Task: estimate the DFT (r2SCAN) result for Sc2Ru3Ga2 [#12].
Answer: formation energy from the elements -0.52 eV atom⁻¹

Q: What does r²SCAN+rVV10 with HSE06 band edges give for nitrogen on the oxygen site in Zn(NH3)CO3 [#33] (4a site at x = 0.01, y = 0.11, z = 0.72, in equilibrium with the competing phases the host would decompose into)?
A: The formation energy with the Fermi level at midgap is 1.95 eV.

Q: What does DFT (r2SCAN) give for Sc3Pd4Ge2Si2 [#71]?
A: The density of states at the Fermi level is 0.41 per eV per atom.

Q: What does DFT (r2SCAN) give for CsNi(CN)2Br [#139]?
A: The largest sphere-integrated spin magnetisation is 1.60 Bohr magnetons.

Q: What does r²SCAN+rVV10 give for YFeB [#129]?
A: The net magnetic moment of the monolayer is 2.1 μB per formula unit, the layer thickness z_max − z_min from atomic coordinates is 4.89 Å, the layer strain upon isolation from the bulk is -0.9 %, the bulk interlayer spacing is 8.01 Å and the shortest distance between atoms in adjacent layers is 3.92 Å.

Task: estimate the DFT (PBEsol) result for CdFeC2O6 [#148] (ferromagnetic configuration).
Answer: mean atomic volume 10.4 Å³ per atom

Task: estimate the r²SCAN+rVV10 result for K2BiInI6 [#146].
Answer: specific heat at constant volume at 298 K 0.212 kJ/(kg K)

Q: What does hybrid DFT (HSE06) give for the chlorine–hafnium complex (Cl(O)–Hf(Zr)) in monoclinic ZrO2 [#14]?
A: The binding energy E_b (E_F at midgap, energy released on pairing) is 0.00 eV, the binding energy E_b (E_F at the CBM, energy released on pairing) is 0.00 eV and the binding energy E_b (neutral pair from neutral constituents, energy released on pairing) is 0.00 eV.